First-principles data

AlNi4Si3 in R3, #146 | r²SCAN+DMFT at 600 K with a fixed double counting | percentage of magnetic-ion-derived states at the poorer edge of the DMFT gap Eg, reported as 0 if Eg is zero or set by a wide band 0.00 %
GaTiMn2 in P4/mmm, #123 | PBEsol+DMFT at 600 K with a fixed double counting | percentage of magnetic-ion-derived states at the poorer edge of the DMFT gap Eg, reported as 0 if Eg is zero or set by a wide band 0.00 % | DMFT average long-lived local moment per Mn atom 1.73 μ_B
Mn3Ga in Fm-3m, double counting: fixed, bands: pbesol, kelvin: 600 | PBEsol+DMFT at 600 K with a fixed double counting | percentage of magnetic-ion-derived states at the poorer edge of the DMFT gap Eg, reported as 0 if Eg is zero or set by a wide band 0.00 % | DMFT average long-lived local moment per Mn atom 3.31 μ_B
PdFe3Sb4 in P63/mmc, #194, double counting: fixed, bands: r2scan, kelvin: 600 | r²SCAN+DMFT at 600 K with a fixed double counting | percentage of magnetic-ion-derived states at the poorer edge of the DMFT gap Eg, reported as 0 if Eg is zero or set by a wide band 0.00 %
Ti5ON4 in Immm | r²SCAN+DMFT at 600 K with a fixed double counting | percentage of magnetic-ion-derived states at the poorer edge of the DMFT gap Eg, reported as 0 if Eg is zero or set by a wide band 0.00 %
Co5Y2LuCa2C5 in Pmmm, #47 | r²SCAN+DMFT at 600 K with a fixed double counting | percentage of magnetic-ion-derived states at the poorer edge of the DMFT gap Eg, reported as 0 if Eg is zero or set by a wide band 0.00 %
RuCrY in Imma, #74, double counting: fixed, bands: r2scan, kelvin: 600 | r²SCAN+DMFT at 600 K with a fixed double counting | percentage of magnetic-ion-derived states at the poorer edge of the DMFT gap Eg, reported as 0 if Eg is zero or set by a wide band 0.00 %
Fe4MoTa in P63mc, #186, double counting: fixed, bands: pbesol, kelvin: 600 | PBEsol+DMFT at 600 K with a fixed double counting | percentage of magnetic-ion-derived states at the poorer edge of the DMFT gap Eg, reported as 0 if Eg is zero or set by a wide band 0.00 %